Computed values

BaPtCuGe2 (#119) | LDA | unit cell volume (10 atoms): 201.5 Å³
Zn2HfSnO6 (#146) | SevenNet-0 (machine-learned potential) | unit cell volume (hexagonal axes, Z = 6): 708.3 Å³
BiHgO2I (#15) | r2SCAN+rVV10 | unit cell volume (Z = 4): 451.8 Å³
double perovskite Ba2ScSbO6 | PBEsol | unit cell volume: 548.4 Å³ | number of atoms in the cell: 40
Ba3Pt4Bi4 (#71) | r2SCAN+rVV10 | unit cell volume (22 atoms): 633.8 Å³
Cs4CuSb3 (P21) | r²SCAN | unit cell volume: 728.5 Å³ | number of atoms in the cell: 16
Li3MnAl2NbO7 (#7) | r²SCAN | unit cell volume (28 atoms): 250.9 Å³
Mg8NiRh3 (#12) | r2SCAN+rVV10 | unit cell volume (Z = 2): 400.3 Å³